Calculations on molybdenum oxide (MoO3) in I23 with HSE06 hybrid DFT yield a unit cell volume of 444.5 Å³ and a number of atoms in the cell of 32. With GGA-PBEsol, we obtain for Sc3Ru2Ir in P4/mmm a unit cell volume of 95.62 Å³, a number of atoms in the cell of 6 and a volume per atom of 15.94 Å³. Calculations on RbCd2AsSe in I-4m2 with r2SCAN meta-GGA yield a unit cell volume of 337.9 Å³, a number of atoms in the cell of 10 and a volume per atom of 33.79 Å³. With r2SCAN+rVV10, we obtain for uranium titanium oxide (UTiO5) in C2/c a unit cell volume of 360.6 Å³ and a number of atoms in the cell of 28. With PET-OMat-S (machine-learned potential), we obtain for scandium aluminum oxide (ScAlO3) in I4/mcm a unit cell volume (20 atoms) of 192.5 Å³. Calculations on cesium beryllium niobium oxide (CsBeNbO4) in P2_1 with r2SCAN meta-GGA yield a unit cell volume of 460.9 Å³ and a number of atoms in the cell of 28. Calculations on Ir4Cu4PbBa7O24 in P2 with r2SCAN+U yield a unit cell volume (Z = 1) of 530.4 Å³. With MACE-MPA-0 (machine-learned potential), we obtain for Ti2CN in Pmmm a unit cell volume (16 atoms) of 158.0 Å³. Calculations on gallium aluminum antimonide (GaAl2Sb3) in Pmn2_1 with GGA-PBEsol yield a unit cell volume (12 atoms) of 347.6 Å³. Calculations on barium tin zirconium oxide (BaSnZr2O6) in P4/mmm with DFT-LDA yield a unit cell volume of 141.2 Å³, a number of atoms in the cell of 10 and a volume per atom of 14.12 Å³. Calculations on hafnium niobium nitride (HfNb3N4) in P-6m2 with GGA-PBEsol yield a unit cell volume (Z = 1) of 85.26 Å³. Calculations on the V-In compound V3In in P4/mmm with r2SCAN meta-GGA yield a unit cell volume of 60.60 Å³, a number of atoms in the cell of 4 and a volume per atom of 15.15 Å³. With r2SCAN meta-GGA, we obtain for Ti3ZnN in Pm-3m a unit cell volume of 68.22 Å³ and a number of formula units Z of 1. With DFT-LDA, we obtain for zirconium hafnium oxide (Zr3HfO8) in Amm2 a unit cell volume of 259.1 Å³, a number of atoms in the cell of 24 and a volume per atom of 10.80 Å³. With GGA-PBEsol, we obtain for Ge5Si2C in P3m1 a unit cell volume of 153.8 Å³ and a number of atoms in the cell of 8. With GGA-PBEsol, we obtain for the Ti-Fe-Co-Zn compound Ti6FeCo3Zn2 in I4mm a unit cell volume of 319.9 Å³ and a number of formula units Z of 2. Calculations on C24H22Mn3N28 in C2 with r2SCAN+rVV10 yield a unit cell volume of 1714 Å³, a number of formula units Z of 2 and a volume per atom of 11.13 Å³. With DFT-LDA, we obtain for Pt3SSe5 in P31m (remark: doubtful: it relaxed to a cell whose proportions differ from the given one's by over 8%) a unit cell volume of 169.2 Å³ and a number of formula units Z of 1. With HSE06 hybrid DFT, we obtain for the Mg-Rh-Ir compound Mg4Rh3Ir in R-3m a unit cell volume (hexagonal axes) of 352.3 Å³, a number of atoms in the cell of 24 and a volume per atom of 14.68 Å³. Calculations on NbSi4C5 in R3m with GGA-PBEsol yield a unit cell volume (hexagonal axes, 30 atoms) of 331.6 Å³. Calculations on lithium cerium scandium selenide (Li3Ce2ScSe6) in C2/m with r2SCAN meta-GGA yield a unit cell volume (Z = 2) of 575.8 Å³. With r2SCAN meta-GGA, we obtain for AuCu3-type Pt3Tm a unit cell volume (Z = 1) of 66.84 Å³. Calculations on LiBH4 in Pnma with rVV10 yield a unit cell volume of 198.7 Å³ and a number of atoms in the cell of 24. Calculations on silver mercury lead telluride (Ag2HgPbTe4) in I-42m with PET-OMat-S (machine-learned potential) yield a unit cell volume (Z = 2) of 573.8 Å³.